Computed values

With SOGGA11, we obtain for the Ba-Cu-Pd-Sn compound Ba2CuPdSn6 (space group Amm2, No. 38) a ΔH_f of -0.69 eV atom⁻¹. Calculations on YGa2Cu3O6 (space group C2/m) with GGA-PBEsol (remark: doubtful: it relaxed to a cell whose proportions differ from the given one's by over 8%) yield a ΔH_f of -1.70 eV atom⁻¹.